When rock-salt OZn is calculated with AM05, the volume of the conventional unit cell (8 atoms) is 77.27 Å³.
When PPbZr2 (P63/mmc) is calculated with N12, the cell volume V is 167.8 Å³ and the number of atoms in the cell is 8.
We ran DFT (r2SCAN) on Al5MnRh6 (Cmmm) and found that its unit cell volume (24 atoms) is 320.2 Å³.
We ran WC on CsLiCdS2 (I-4m2) and found that its cell volume (Z = 2) is 249.5 Å³.